{"formula": "ZnGe₅As₂", "sg": "P4̄m2", "case": "temperature: 300", "xc": "DFT (r2SCAN)", "remark": "without scattering by electrons", "max. principal κL (300 K, BTE, r2SCAN) [W/m-K]": 28.70, "isotropic average of the lattice thermal conductivity tensor at 300 K without isotopic disorder (phonon Boltzmann equation, r2SCAN meta-GGA) [W/m-K]": 26.75, "lattice thermal conductivity along the a axis at 300 K from the Boltzmann transport equation with r2SCAN [W/m-K]": 28.70, "lattice thermal conductivity along the b axis at 300 K (BTE, r2SCAN) [W/m-K]": 28.70, "lattice thermal conductivity along [001] at 300 K obtained by solving the BTE with r2SCAN force constants [W/m-K]": 17.93}
{"formula": "Pd₂RhMg₃Y₃", "sg": "P6̄2m", "xc": "DFT (r2SCAN)", "mean Y Bader volume [Å³]": 17.2, "mean Mg Bader volume [Å³]": 7.8, "mean Rh Bader volume [Å³]": 43.2, "mean Pd Bader volume [Å³]": 37.0}